DFT results

When Ga4LaMn (No. 51) is calculated with r2SCAN meta-GGA, the conventional cell volume (12 atoms) is 228.7 Å³. When Ca2CdZn2O5 (R3m) is calculated with GGA-PBE, the conventional cell volume (hexagonal axes) is 465.3 Å³ and the number of atoms in the cell is 30. We ran r2SCAN meta-GGA on Be2C (Fm-3m) and found that its conventional cell volume (Z = 4) is 80.88 Å³. When Ac3Cl3O6W (No. 176) is calculated with r2SCAN meta-GGA, the conventional cell volume is 454.2 Å³ and the number of atoms in the cell is 26. When MoTaW2 (No. 6) is calculated with HSE12s, the conventional cell volume (Z = 1) is 64.39 Å³. We ran r2SCAN meta-GGA on naldrettite (Pd2Sb) and found that its conventional cell volume (Z = 8) is 422.2 Å³. When Cr2InN3Y6 (No. 12) is calculated with MACE-MPA-0 (machine-learned potential) (remark: not the ground state), the conventional cell volume is 488.2 Å³ and the number of formula units Z is 2. When F6HgSn (No. 148) is calculated with r2SCAN+rVV10, the conventional cell volume (hexagonal axes) is 348.2 Å³ and the number of atoms in the cell is 24. When Fe4MnV5 (No. 123) is calculated with r2SCAN meta-GGA (remark: doubtful), the conventional cell volume (Z = 1) is 128.9 Å³. We ran WC on In2NP (P3m1) and found that its conventional cell volume is 82.31 Å³ and its number of formula units Z is 1. We ran HSE06+D3 on ILaPt (No. 164) and found that its conventional cell volume (Z = 2) is 196.1 Å³. When GeNi2Sc (No. 225) is calculated with r2SCAN meta-GGA, the conventional cell volume (Z = 4) is 212.6 Å³. When Fe2Mn3Pd4 (No. 12) is calculated with PET-OMat-S (machine-learned potential) (remark: not the ground state), the conventional cell volume is 255.4 Å³ and the number of atoms in the cell is 18. When GeNi2Pt2Si3 (No. 6) is calculated with AM05, the conventional cell volume is 109.3 Å³ and the number of atoms in the cell is 8. When BaGa2O4 (I41/a) is calculated with HISS+SOC, the conventional cell volume is 386.2 Å³ and the number of atoms in the cell is 28. When CuNb3 (No. 65) is calculated with PET-OMAD-S (machine-learned potential), the conventional cell volume (Z = 2) is 128.9 Å³ and the volume per atom is 16.11 Å³. We ran r2SCAN meta-GGA on Au2Cs3I (No. 71) and found that its conventional cell volume (12 atoms) is 625.8 Å³. We ran r2SCAN+D3(BJ) on Cl6LiRbSn (No. 149) and found that its conventional cell volume is 263.1 Å³ and its number of atoms in the cell is 9. When Ba2O9Sr3 (No. 12) is calculated with r2SCAN meta-GGA, the conventional cell volume (Z = 2) is 437.9 Å³ and the volume per atom is 15.64 Å³. We ran rSCAN on CuAu-ordered Ga2AsP (P-4m2) and found that its conventional cell volume (4 atoms) is 86.75 Å³. When CuMnSc2Si4 (No. 38) is calculated with CHGNet 0.3.0 (machine-learned potential), the conventional cell volume is 234.3 Å³ and the number of formula units Z is 2. When inverse perovskite InLa3N is calculated with DFT-LDA, the conventional cell volume is 126.6 Å³ and the number of formula units Z is 1. We ran MACE-MPA-0 (machine-learned potential) on CSi5 (No. 119) (remark: doubtful: it relaxed to a cell whose proportions differ from the given one's by over 8%) and found that its conventional cell volume is 194.9 Å³ and its number of formula units Z is 2. When Si3Sn5 (No. 156) is calculated with GGA-PBEsol, the conventional cell volume is 458.7 Å³, the number of formula units Z is 2 and the volume per atom is 28.67 Å³.